First-principles data

r²SCAN with HSE06's shift gives amorphous Si77Y18B5 oxynitride with 43% N (remark: a learned potential made the glass) a calculated E_Tauc of 4.90 eV and an index of refraction at 633 nm of 1.801.

r²SCAN with HSE06's shift predicts that non-crystalline Ge–Te–Se (35 at.% Ge, 35 at.% Te and 30 at.% Se) (remark: a learned potential made the glass; this method failed a lab check: Tauc gap, between like materials) has a calculated E_Tauc of 0.818 eV.

r²SCAN with HSE06's shift gives non-crystalline In–Ge–Se (13 at.% In, 37 at.% Ge and 50 at.% Se) (remark: a learned potential made the glass; this method failed a lab check: Tauc gap, between like materials) a calculated E_Tauc of 0.521 eV.

r²SCAN with HSE06's shift gives amorphous Si52B48 oxynitride with 10% N (remark: a learned potential made the glass) a calculated E_Tauc of 6.456 eV and an index of refraction at 633 nm of 1.496.

r²SCAN with HSE06's shift predicts that amorphous Al55Si37Ti8 oxide (remark: a learned potential made the glass) has a calculated E_Tauc of 4.386 eV and an index of refraction at 633 nm of 1.653.

r²SCAN with HSE06's shift gives non-crystalline As–Se–S (32 at.% As, 5 at.% Se and 63 at.% S) (remark: a learned potential made the glass; this method failed a lab check: Tauc gap, between like materials) a calculated E_Tauc of 1.998 eV.

r²SCAN with HSE06's shift gives non-crystalline Al0.58Si0.3Ba0.06Y0.06Ox (remark: a learned potential made the glass) a calculated E_Tauc of 6.171 eV and an index of refraction at 633 nm of 1.625.

r²SCAN with HSE06's shift predicts that amorphous Ta64Si30Te6 oxide (remark: a learned potential made the glass) has a calculated E_Tauc of 4.672 eV and an index of refraction at 633 nm of 1.919.

r²SCAN with HSE06's shift gives non-crystalline Ge–Se–S (31 at.% Ge, 46 at.% Se and 23 at.% S) (remark: a learned potential made the glass; this method failed a lab check: Tauc gap, between like materials) a calculated E_Tauc of 1.676 eV.